DFT results

| crystal | symmetry | case | lab value | functional | remark | result |
|---|---|---|---|---|---|---|
| SrRhO3 | I4/mcm | - | - | r2SCAN | - | (ρλ)_max (worst transport axis) 38.4 ×10⁻¹⁶ Ω m²; current spin polarization -80 % |
| PaCoGeH | P-6m2 | - | - | r2SCAN | - | avg. Im ε_inter for λ from 800 to 2500 nm 21 |
| RbSm3F10 | Fm-3m | - | - | r2SCAN | - | one-dimensional rms displacement of Rb atoms at 0 K 0.053 Å; one-dimensional rms displacement of Sm atoms at 0 K 0.031 Å; one-dimensional rms displacement of F atoms at 0 K 0.064 Å |
| Cu2Al2Te3S | C2 | N atom occupying a Te lattice site, Wyckoff position 4c at (0.25, 0.72, 0.76), growth conditions giving the defect its lowest formation energy | - | r²SCAN+rVV10 with HSE06 band edges | - | ΔH_f (E_F = E_VBM + E_g/2) 2.24 eV |
| Zr2Co2Cu | C2/c | - | - | r2SCAN | - | enthalpy of formation -0.15 eV atom⁻¹ |
| Bi2Te3 | R-3m | - | smallest direct gap 0.18 eV, band gap 0.13 eV (298 K), density 7.7 g/cm³ (300 K) | HSE06+D3 | - | computed smallest direct gap 0.63 eV; computed energy gap including spin-orbit interaction 0.17 eV; D_calc 8.21 g/cc; decomposition energy ΔE_d (compound minus competing phases) -59 meV/atom |
| YNiB4 | I4/mmm | - | - | r2SCAN | without LO-TO splitting | highest phonon wavenumber at q = 0 (without LO–TO splitting) 1135 cm^-1 |
| NiRhPdAl | F-43m | - | - | r2SCAN | - | enthalpy of formation -0.53 eV atom⁻¹ |